Computed values

r2SCAN meta-GGA gives LiCd2InS4 in I-42m, tetragonal a nearest neighbours (Li–S) of 2.45 Å, a nearest neighbours (In–S) of 2.48 Å and a nearest neighbours (Cd–S) of 2.54 Å.
r2SCAN meta-GGA predicts that Rb3PbZn2F9 in P-3m1, trigonal has a nearest neighbours (Zn–F) of 2.01 Å, a nearest neighbours (Pb–F) of 2.40 Å and a nearest neighbours (Rb–F) of 2.96 Å.
r2SCAN+rVV10 predicts that C11H16N2O6Zn in P1 has a nearest neighbours (Zn–O) of 1.96 Å.
r2SCAN+U+rVV10 gives NiPtCl6 in P-31c, trigonal a nearest neighbours (Pt–Cl) of 2.33 Å and a nearest neighbours (Ni–Cl) of 2.40 Å.
r2SCAN meta-GGA gives Ni4Rh3Zn in I4/mmm, tetragonal a nearest neighbours (Ni–Rh) of 2.56 Å and a nearest neighbours (Rh–Zn) of 2.59 Å.
r2SCAN meta-GGA predicts that Bi4FeS7 in C2/m, monoclinic has a nearest neighbours (Fe–S) of 2.39 Å and a nearest neighbours (Bi–S) of 2.61 Å.
r2SCAN+U gives La3UO7 in Cmcm a nearest neighbours (U–O) of 2.12 Å and a nearest neighbours (La–O) of 2.35 Å.
r2SCAN+rVV10 predicts that C22H18Cl4O4 in C2/m has a nearest neighbours (H–O) of 0.98 Å, a nearest neighbours (C–H) of 1.08 Å, a nearest neighbours (C–O) of 1.23 Å, a nearest neighbours (C–C) of 1.36 Å and a nearest neighbours (C–Cl) of 1.71 Å.
r2SCAN meta-GGA gives Ba2In17 in R-3m a nearest neighbours (In–In) of 3.10 Å and a nearest neighbours (Ba–In) of 3.80 Å.
r2SCAN meta-GGA predicts that Sc3Mn2Si3 in Cmcm has a nearest neighbours (Mn–Si) of 2.39 Å and a nearest neighbours (Sc–Si) of 2.78 Å.
r2SCAN meta-GGA predicts that Zn3In3Ga8 in Immm has a nearest neighbours (Ga–Ga) of 2.60 Å, a nearest neighbours (Zn–Ga) of 2.70 Å, a nearest neighbours (Zn–In) of 3.03 Å and a nearest neighbours (In–Ga) of 3.08 Å.
r2SCAN meta-GGA gives ZrTiCo2Sb2 in Pm, monoclinic a nearest neighbours (Co–Sb) of 2.51 Å, a nearest neighbours (Ti–Co) of 2.51 Å and a nearest neighbours (Zr–Co) of 2.57 Å.